Calculated properties

CoMgGe (P4/nmm, no. 129) / PBEsol+DMFT / electronic heat capacity coefficient γ: 5.070 mJ/(mol K²)
Co4Ni8Cu (C2/m), (100) surface, 3.9 Å film / PBEsol+DMFT / electronic heat capacity coefficient γ: 615.3 mJ/(mol K²)
ordered Ti$_{2}$CoAl$_{0.5}$Ga$_{2.5}$ (I4mm, no. 107) / PBEsol+DMFT / electronic heat capacity coefficient γ: 20.400 mJ/(mol K²)
Ti$_{3}$MnFe$_{2}$ (P4/mmm, no. 123), under 4 GPa / PBEsol+DMFT / electronic heat capacity coefficient γ: 20.676 mJ/(mol K²)
Co$_{2}$Ge (Pnma, no. 62) / PBEsol+DMFT / electronic heat capacity coefficient γ: 20.421 mJ/(mol K²)
RuPtAl$_{2}$ (Fmm2, no. 42) / PBEsol+DMFT / electronic heat capacity coefficient γ: 2.384 mJ/(mol K²)
ordered Hf$_{0.5}$Ti$_{0.5}$Zn (Fm-3m, no. 225) / PBEsol+DMFT / electronic heat capacity coefficient γ: 1.330 mJ/(mol K²)
Ni$_{4}$B (R-3m, no. 166) / PBEsol+DMFT / electronic heat capacity coefficient γ: 22.015 mJ/(mol K²)
Ni$_{4}$BiSn$_{2}$Sb (I4/mmm, no. 139) / PBEsol+DMFT / electronic heat capacity coefficient γ: 13.352 mJ/(mol K²)
V$_{2}$Se (P4/nmm, no. 129), +2.4% uniaxial strain parallel to [001] / PBEsol+DMFT / electronic heat capacity coefficient γ: 8.880 mJ/(mol K²)
ScNbAs (P4/nmm, no. 129) / PBEsol+DMFT / electronic heat capacity coefficient γ: 3.603 mJ/(mol K²)
Ti2Cr2CN3 (R-3m), (11-20) surface, 4.4 Å film / PBEsol+DMFT / electronic heat capacity coefficient γ: 24.336 mJ/(mol K²)
Ti$_{2}$Ag (I4/mmm, no. 139) / PBEsol+DMFT / electronic heat capacity coefficient γ: 4.836 mJ/(mol K²)
ordered Zr$_{0.8}$Ti$_{0.2}$C (I4/mmm, no. 139) / PBEsol+DMFT / electronic heat capacity coefficient γ: 0.748 mJ/(mol K²)
WTiSiGe$_{3}$ (C2, no. 5) / PBEsol+DMFT / electronic heat capacity coefficient γ: 5.346 mJ/(mol K²)
TaTiVN$_{3}$ (P-6, no. 174) / PBEsol+DMFT / electronic heat capacity coefficient γ: 4.794 mJ/(mol K²)
CrNi4 (I4/m) / PBEsol+DMFT / electronic heat capacity coefficient γ: 26.755 mJ/(mol K²)
TiVN (Cmmm, no. 65) / PBEsol+DMFT / electronic heat capacity coefficient γ: 7.503 mJ/(mol K²)
Mg$_{2}$Sc$_{2}$Co (I4/mmm, no. 139), under 4 GPa / PBEsol+DMFT / electronic heat capacity coefficient γ: 12.085 mJ/(mol K²)
NbMoAl$_{6}$ (P4/mmm, no. 123) / PBEsol+DMFT / electronic heat capacity coefficient γ: 12.720 mJ/(mol K²)
PtPd (Pmmn, no. 59) / PBEsol+DMFT / electronic heat capacity coefficient γ: 9.692 mJ/(mol K²)
epsilon-Ti$_{2}$N / PBEsol+DMFT / electronic heat capacity coefficient γ: 4.575 mJ/(mol K²)
WTiO$_{4}$ (I4$_{1}$md, no. 109), biaxially strained by +1.6% in the (001) plane / PBEsol+DMFT / electronic heat capacity coefficient γ: 9.216 mJ/(mol K²)
CoRh$_{4}$ (I4/m, no. 87), constrained to the IrRh$_{4}$ lattice / PBEsol+DMFT / electronic heat capacity coefficient γ: 39.100 mJ/(mol K²)
TaVTi4Ga2 (I4/mmm) / PBEsol+DMFT / electronic heat capacity coefficient γ: 63.448 mJ/(mol K²)
Fe6CN2 (P-31m) / PBEsol+DMFT / electronic heat capacity coefficient γ: 87.165 mJ/(mol K²)
TiCo3Al2 (Cmmm), (010) surface, 12.2 Å film / PBEsol+DMFT / electronic heat capacity coefficient γ: 12.420 mJ/(mol K²)
CoCu$_{4}$In (F-43m, no. 216), biaxially strained by +0.8% in the (001) plane / PBEsol+DMFT (remark: doubtful: the result may have an error that comes from the set-up or the analysis) / electronic heat capacity coefficient γ: 46.422 mJ/(mol K²)
SnVS$_{2}$Se$_{2}$ (P-3m1, no. 164) / PBEsol+DMFT / electronic heat capacity coefficient γ: 26.106 mJ/(mol K²)
VW$_{3}$N$_{4}$ (Imm2, no. 44) / PBEsol+DMFT / electronic heat capacity coefficient γ: 11.808 mJ/(mol K²)
NbAu (P4/mmm, no. 123), biaxially strained by -1% in the (001) plane / PBEsol+DMFT / electronic heat capacity coefficient γ: 5.234 mJ/(mol K²)
ScRhPtAu (Pmmm, no. 47) / PBEsol+DMFT / electronic heat capacity coefficient γ: 9.104 mJ/(mol K²)